formula	symmetry	theory	result
Mo3W	P4/mmm	PBEsol	volume of the unit cell 61.77 Å³; number of formula units Z 1
In6S7	P2_1/m	MS2	volume of the unit cell 601.6 Å³; number of atoms in the cell 26; volume per atom 23.14 Å³
BSeTiZr	P-6m2	MACE-MPA-0 (machine-learned potential)	volume of the unit cell 129.3 Å³; number of atoms in the cell 8
Rb3Li4TlCo6W4O22	P1	r2SCAN+U	volume of the unit cell (40 atoms) 649.6 Å³
Cd2Hg2SSeTe2	Pm	HSE06	volume of the unit cell (8 atoms) 250.4 Å³
perovskite F3RbV	-	HSE06	volume of the unit cell (Z = 1) 73.95 Å³
CdZr	P4/mmm	r2SCAN	volume of the unit cell 43.12 Å³; number of atoms in the cell 2
RhV	Cmmm	HSE06	volume of the unit cell 105.8 Å³; number of formula units Z 4
Mo6SnPb	P4/mmm	r2SCAN+rVV10+SOC	volume of the unit cell 134.3 Å³; number of formula units Z 1
Au6Ba2BiPt	C2/m	r2SCAN	volume of the unit cell 526.8 Å³; number of atoms in the cell 20
B2 GaIr	-	PBEsol	volume of the unit cell (Z = 1) 27.59 Å³
NbPdS3	Pmc2_1	r2SCAN+rVV10	volume of the unit cell (20 atoms) 380.6 Å³; volume per atom 19.03 Å³